Compound & Space group & Case & Method & Remark & Surface energy [J/m2] \\
\hline
(100)-oriented monoclinic tungsten dioxide surface & - & O-terminated, with W beneath & r2SCAN+U & - & 1.56 \\
(001)-oriented CoFeP surface & No. 62 & - & r²SCAN & - & 1.98 \\
(110)-oriented Cu$_8$Ge surface & No. 139 & - & r²SCAN & - & 1.49 \\
(111)-oriented IrBiSr$_2$O$_6$ surface & No. 14 & O-terminated, with O and 2 O beneath & r²SCAN & - & 0.71 \\
(001)-oriented Ni$_2$Fe surface & No. 141 & 10.5 Å film & r²SCAN & - & 2.46 \\
(101)-oriented CrV$_8$ surface & No. 139 & 8.4 Å film & DFT-LDA & doubtful: it includes the strain energy of another functional's geometry & 3.10 \\
(11$\bar{2}$0)-oriented BiYCa$_2$O$_6$ surface & No. 146 & - & r²SCAN & - & 1.28 \\
(10$\bar{1}$7)-oriented O3-sodium cobalt oxide surface & - & no spin & r²SCAN & - & 1.32 \\